Calculations on NaSbTe2 (Fd-3m) with r²SCAN+rVV10 yield a formation energy of -0.53 eV atom⁻¹.
Calculations on C$_{18}$H$_{26}$K$_2$N$_2$O$_4$S$_4$ (P$\bar{1}$, No. 2) with r²SCAN+rVV10 yield a formation energy of -0.33 eV atom⁻¹.
Calculations on BaSrRuO$_4$ (I4mm, No. 107) with r2SCAN yield a formation energy of -2.31 eV atom⁻¹.
Calculations on FrCuUTe$_3$ (Cmcm, No. 63) with r²SCAN+rVV10 yield a formation energy of -0.95 eV atom⁻¹.
With r2SCAN, we obtain for InGeTe$_2$ (P4/mmm, No. 123) a formation energy of -0.17 eV atom⁻¹.
Calculations on Ta$_2$Pd$_5$RuSi$_4$ (I4/mmm, No. 139) with r2SCAN yield a formation energy of -0.28 eV atom⁻¹.
With r2SCAN, we obtain for PtGeSe (Pca2$_1$, No. 29) a formation energy of -0.62 eV atom⁻¹.
Calculations on Y$_3$Pt$_2$AuZn$_3$ (P$\bar{6}$2m, No. 189) with r2SCAN yield a formation energy of -0.94 eV atom⁻¹.
With optB88-vdW, we obtain for SrRhO (P4$_2$/mmc, No. 131) (remark: doubtful: it includes the strain energy of another functional's geometry) a formation energy of -1.54 eV atom⁻¹.
With r2SCAN, we obtain for Ti$_2$Pd$_8$Ge (Immm, No. 71) a formation energy of -0.55 eV atom⁻¹.
Calculations on KAg$_2$SbS$_3$ (P$\bar{1}$, No. 2) with vdW-DF-cx yield a formation energy of -0.46 eV atom⁻¹.
With r2SCAN, we obtain for ordered SrS$_{0.2}$Se$_{0.8}$ (I4/mmm, No. 139) a formation energy of -2.40 eV atom⁻¹.
Calculations on Pd$_3$Zn$_2$Al$_2$ (R$\bar{3}$m, No. 166) with r2SCAN yield a formation energy of -0.65 eV atom⁻¹.
With r2SCAN, we obtain for Cs$_2$NaCdF$_6$ (Fm$\bar{3}$m, No. 225) a formation energy of -2.57 eV atom⁻¹.
Calculations on BaCa$_2$Al (P4/mmm, No. 123) with r²SCAN+SOC yield a formation energy of -0.07 eV atom⁻¹.
With PET-OMat-S (machine-learned potential), we obtain for La8Bi2Te4SeS (C2/m) a formation energy of -1.56 eV atom⁻¹.
Calculations on NbZnPt2 (P4/mmm) with PET-OMat-S (machine-learned potential) yield a formation energy of -0.36 eV atom⁻¹.
With r2SCAN, we obtain for V$_4$ZnAlN$_2$ (P$\bar{6}$m2, No. 187) a formation energy of -0.83 eV atom⁻¹.
With r2SCAN, we obtain for Ti$_2$Mo$_4$In (Pnma, No. 62) a formation energy of 0.05 eV atom⁻¹.
With PBEsol+D3(BJ), we obtain for Zn$_5$In$_2$S$_8$ (I$\bar{4}$m2, No. 119) (remark: doubtful: it includes the strain energy of another functional's geometry) a formation energy of -0.77 eV atom⁻¹.
Calculations on U$_2$PtC$_2$ (I4/mmm, No. 139) with MACE-MPA-0 (machine-learned potential) yield a formation energy of -0.38 eV atom⁻¹.
With r²SCAN+rVV10, we obtain for Cs8Ir3O8 (C2/m) a formation energy of -1.23 eV atom⁻¹.
With r2SCAN, we obtain for NbCo$_2$Pt (Fm$\bar{3}$m, No. 225) a formation energy of -0.21 eV atom⁻¹.
With r2SCAN, we obtain for TiVGeC (P63mc) a formation energy of -0.71 eV atom⁻¹.